Computed values

formula & space group & theory & K phonon band center [cm^-1] & Zn phonon band center [cm^-1] & Se phonon band center [cm^-1] & O phonon band center [cm^-1] \\
\hline
K2Zn(SeO3)2 & R-3m & r2SCAN & 125 & 155 & 260 & 404 \\